| crystal | symmetry | method | result |
|---|---|---|---|
| CuAlO2 | R-3m | r2SCAN+D4 | cell volume V (hexagonal axes) 109.7 Å³; number of formula units Z 3; volume per atom 9.143 Å³ |
| orthorhombic ZrVSi2 | Pmn21, no. 31 | DFT (PBEsol) | cell volume V (Z = 2) 120.5 Å³ |
| chalcopyrite BeSnAs2 | I-42d | r2SCAN meta-GGA | cell volume V (Z = 4) 356.5 Å³; volume per atom 22.28 Å³ |
| Pb3Ta2S4 | R-3m | vdW-DF3-opt2 | cell volume V (hexagonal axes, Z = 6) 1224 Å³; volume per atom 22.66 Å³ |